Computed values

When Cd2Zn2SF6 (Fd-3m) is calculated with HSE06 hybrid DFT, the theoretical minimum vertical gap between the valence and conduction bands is 4.96 eV and the theoretical band gap with SOC is 4.94 eV.